DFT results

## interface between Cr₃Ga and AlP(001)
r2SCAN meta-GGA results
energy per unit interface area: 1.36 J/m²

## ScMg₂Zn₉ [R3̄m]
r2SCAN meta-GGA results
reflectance at 450 nm: 66 %
reflectance at 550 nm: 66 %
reflectance at 633 nm: 62 %
reflectance at 650 nm: 62 %

## silicon disulfide [Pna2₁], +1.5% biaxial strain in the (001) plane
HISS results
frequency of the lowest Γ-point optical mode (negative values denote imaginary frequencies): 92.75 1/cm

## monoclinic LuAM
r2SCAN meta-GGA results
effective mass of holes at 19° to the a-axis: 6.3 m₀
m* of holes at 19° from the normal to (001): 14 m₀
hole mass along the b-axis: 21 m₀

## BaCo(CO₃)F₂ [P6₃]
r2SCAN+U results
mean Co spin magnetic moment including the spin polarization it induces: 3 Bohr magnetons

## La₂Cu₃ZnSn₄ [P4̄m2]
r2SCAN meta-GGA results
enthalpy of formation: -0.51 eV atom⁻¹

## MgCuZn₃ [Cmcm]
r2SCAN meta-GGA results
C_abs/V of a small sphere in water (400–700 nm): 9.2 μm²/μm³
C_abs/V of a small sphere in water (700–1350 nm): 2.1 μm²/μm³

## Ir₈Co [I4/mmm]
MACE-MPA-0 (machine-learned potential) results
shear modulus (VRH average): 215.7 GPa
modulus of elasticity (Hill average): 547.6 GPa
elastic tensor component C11: 699.8 GPa
elastic tensor component C12: 206.6 GPa
elastic tensor component C13: 280.0 GPa
elastic tensor component C33: 633.8 GPa

## TlRe6Se8Cl3 [P-1], As on Se's site
r2SCAN+rVV10, against HSE06's band edges results
depth ΔE of the deepest defect level from the closer of E_c and E_v: 0.70 eV
donor ionisation energy (E_C − E_D): 1.85 eV
acceptor energy level E_A measured from the top of the valence band: 0.70 eV
classical capture barrier: 2.94 eV
acceptor PL peak energy: 1.27 eV

## Bi2O2Te [I4/mmm]
TPSS results
average DOS within approximately ±0.2 eV of the Fermi level: 0.059 states/eV per atom

## Hg₂SnSiAs₄ [I4̄], at 300 K
r2SCAN+rVV10 results
median phonon mean free path for heat conduction: 16 nm
median group speed of heat-conducting phonon modes: 1.5 km/s
median τ_ph (heat carriers): 9.7 ps

## CaBi₃O₆ [R3̄], n-type carriers
HSE06+SOC results
thermopower S with 1e+18 carriers/cm³ at 600 K: 15 μV K⁻¹
thermopower S with 1e+19 carriers/cm³ at 600 K: 15 μV K⁻¹
thermopower S with 1e+20 carriers/cm³ at 600 K: 15 μV K⁻¹
thermopower S with 1e+21 carriers/cm³ at 600 K: 23 μV K⁻¹